DFT results

Ta3LaSr3O12 in R3m, electrons as charge carriers
functional: r²SCAN + SOC
absolute Seebeck coefficient S(T = 600 K) at doping level N = 1e+18 cm⁻³: -697 uV/K
absolute Seebeck coefficient S(T = 600 K) at doping level N = 1e+19 cm⁻³: -499 uV/K
absolute Seebeck coefficient S(T = 600 K) at doping level N = 1e+20 cm⁻³: -306 uV/K
absolute Seebeck coefficient S(T = 600 K) at doping level N = 1e+21 cm⁻³: -134 uV/K

HfOSe in P2_13, hole carriers
functional: HSE06 + SOC
absolute Seebeck coefficient S(T = 600 K) at doping level N = 1e+18 cm⁻³: 610 uV/K
absolute Seebeck coefficient S(T = 600 K) at doping level N = 1e+19 cm⁻³: 412 uV/K
absolute Seebeck coefficient S(T = 600 K) at doping level N = 1e+20 cm⁻³: 221 uV/K
absolute Seebeck coefficient S(T = 600 K) at doping level N = 1e+21 cm⁻³: 77 uV/K